Task: estimate the HSE06 with spin-orbit coupling result for GaTl₂CsF₆ (space group F4̄3m, cubic).
Answer: ΔEg (smallest vertical gap minus band gap, HSE06 with SOC) 0.11 eV and SOC-induced band gap narrowing (HSE06) 0.51 eV

Q: What does DFT-PBE give for O3-type sodium thiochromite?
A: The lowest Γ-point phonon frequency excluding acoustic modes (imaginary reported as negative) is 154.2 1/cm.

Q: What does PBE+D3(BJ) give for a 2D sheet of MoNb₃S₈ (space group R3m, rhombohedral) (2 layers)?
A: The energy of cleavage is 0.6 J m⁻².

Task: estimate the DFT-r2SCAN result for AlCuNa₂As₂ (space group P4̄m2, tetragonal).
Answer: V/N 19 Å³ per atom

Q: What does PET-OMat-S+D3(BJ) (machine-learned potential) give for InScN₂ (space group P3m1, trigonal)?
A: The lowest Γ-point phonon frequency excluding acoustic modes (imaginary reported as negative) is 120.1 1/cm, the lattice thermal conductivity (κxx + κyy + κzz)/3 at 300 K is 59.58 W/(m K), the lattice thermal conductivity perpendicular to the c axis at 300 K is 67.26 W/(m K), the lattice thermal conductivity κL along c at 300 K is 44.23 W/(m K) and the lattice thermal conductivity (κxx + κyy + κzz)/3 at 300 K with one isotope per element is 59.89 W/(m K).

Q: What does non-SCC DFTB (tight binding) give for c-boron nitride (-1.2% uniaxial strain along [110])?
A: The harmonic average of the effective mass of holes over crystal directions is 0.634 m_0, the E_strained − E_unstrained is 1.966 meV/atom and the uniaxial normal stress (compression negative) is -8.436 GPa.

Q: What does r2SCAN+rVV10 give for cesium hexafluorovanadate(V) (CsVF₆) (space group P6₃mc, hexagonal)?
A: The crystal density is 3.17 g/cc and the cohesive energy of the solid is 4.49 eV per atom.

Q: What does DFT-PBEsol give for ZnCdTe₂ (space group P4̄m2, tetragonal)?
A: The calculated Eg^dir is 0.827 eV.

Task: estimate the DFT-PBE result for discandium carbide (Sc₂C) (space group P3̄m1, trigonal).
Answer: lowest Γ-point phonon frequency excluding acoustic modes (imaginary reported as negative) 204.3 1/cm

Task: estimate the r2SCAN+U+rVV10 result for Tl3CrCl5 (space group I4/mcm).
Answer: maximum local magnetic moment 3.33 Bohr magnetons, μ0M 0.00 T and energetic preference for ferromagnetism over the lowest-lying alternative ordering -4 meV per magnetic atom

Q: What does DFT-r2SCAN give for ScMgS₂ (space group R3̄m, rhombohedral)?
A: The formation enthalpy is -1.8 eV per atom.

Q: What does DFT-r2SCAN give for antimony tritelluride (Sb₂Te₃) (space group C2/m, monoclinic)?
A: The electron effective mass is 0.15 m_0.

Q: What does r2SCAN+rVV10 give for GaNbBr8 (space group Pmmn)?
A: The crystal density is 4.19 g/cc, the formation energy with respect to competing phases is 5 meV/atom and the cohesive energy of the solid is 3.13 eV per atom.

Q: What does VASP (PBEsol with hybrid band edges) give for a sample of GaSe grown at 750 °C (anion share 0.85) with 10^17.3 Cd and 10^19.5 Te dopant atoms per cubic centimeter (remark: in holes, at the solubility limit)?
A: The log₁₀(doping limit/cm⁻³) is 16.27.

Q: What does SevenNet-0 (machine-learned potential) give for Mn substituting for Ni in LuNi2B2C (space group I4/mmm) (1 in 10)?
A: The substitution energy E_sub is 0.3 eV.

Task: estimate the PBE+D3(BJ) result for GaSrSiH (space group P3m1, trigonal) (+1% biaxial strain in the (0001) plane).
Answer: calculated bandgap energy 0.2 eV